Simulation summary

compound, symmetry, theory, result
Cs₂AgI₅, No. 25, r2SCAN+rVV10, theoretical Kane energy E_P of the lowest direct interband transition 7.11 eV
fcc cobalt monohydride, -, r²SCAN, mass per unit volume 7.42 g cm⁻³; cohesive energy per atom 3.45 eV/atom
InTaS₂, No. 187, r²SCAN, degree of current spin polarization (negative when minority-spin dominated) 0.0 %
BaB₂C₂, No. 127, r²SCAN, magnetization M 0.0 μ_B/atom